crystal & symmetry & case & theory & remark & result \\
\hline
GdSiO & #12 & uniaxially strained by +2% along [11$\bar{2}$0] & r2SCANh & - & largest spin moment on one atom 6.939 μB; energy relative to the unstrained cell 3.723 meV/atom; uniaxial stress, positive in tension 3.341 GPa \\
Ti2MnF9 & P-3m1 & - & N12 & - & largest spin moment on one atom 4.506 μB \\
LuGdO$_{4}$ & #8 & - & PBEsol+U & - & largest spin moment on one atom 6.848 μB \\
HfAuAl & #216 & neutral Al-on-Au antisite (AlAu), 48-atom supercell & DD-RSH-CAM & - & largest spin moment on one atom 0.088 μB \\
Mg$_{2}$MoInO$_{6}$ & #146 & under biaxial strain of +2% in the (0001) plane, other dimensions fixed & MS1 & - & largest spin moment on one atom 0.857 μB; energy relative to the unstrained cell 9.868 meV/atom; mean in-plane stress, positive in tension 7.354 GPa \\
Mn$_{2}$CoO$_{6}$ & #12 & 2D slab, 2-layer & r2SCAN meta-GGA & not the ground state & largest spin moment on one atom 2.688 μB \\
Li$_{2}$MnSnSe$_{4}$ & #82 & (110)-plane biaxial strain: +3% & DFT (PBEsol) & - & largest spin moment on one atom 4.141 μB; energy relative to the unstrained cell 7.184 meV/atom; mean in-plane stress, positive in tension 1.609 GPa \\
FrK$_{2}$CrO$_{4}$ & #121 & (100) facet, 12.7 Å thick & HSE06 hybrid DFT & - & largest spin moment on one atom 0.839 μB \\